| Formula | Space group | Method | ε′(633 nm) | Imaginary part of the relative permittivity at 633 nm |
|---|---|---|---|---|
| orthorhombic Mg5PdAg2 | #55 | r2SCAN meta-GGA | -21 | 12 |
| tetragonal Ba2CdAl7 | #115 | r2SCAN meta-GGA | 3.6 | 33 |
| tetragonal YSc2In9 | #123 | r2SCAN meta-GGA | -17 | 29 |
| Hf3NiAl2C | Fd-3m | r2SCAN meta-GGA | -1.0 | 20 |
| rhombohedral Ca2Rh3Ge | #166 | r2SCAN meta-GGA | -7.0 | 22 |
| tetragonal cuprous phosphate (Cu3PO4) | #121 | r2SCAN meta-GGA | 4.2 | 1.2 |
| monoclinic CaSc5Se6 | #12 | r2SCAN meta-GGA | -2.2 | 2.1 |
| monoclinic Zn2GaAl6 | #12 | r2SCAN meta-GGA | -56 | 22 |
| monoclinic MgPd3B | #8 | r2SCAN meta-GGA | -2.8 | 13 |
| monoclinic SrNiZn11 | #12 | r2SCAN meta-GGA | -8.8 | 26 |
| trigonal Hf3GaCN | #164 | r2SCAN meta-GGA | 2.2 | 22 |
| rhombohedral Ba2Ag2Br | #166 | r²SCAN+rVV10 | -2.5 | 10 |
| orthorhombic Sr3Zn8 | #71 | r2SCAN meta-GGA | -15 | 9.7 |
| cubic TaVRuGa | #216 | r2SCAN meta-GGA | 31 | 27 |
| ScZrNiSi2 | C2/m | r2SCAN meta-GGA | 6.3 | 19 |
| hexagonal ZrOsAs | #189 | r2SCAN meta-GGA | 11 | 21 |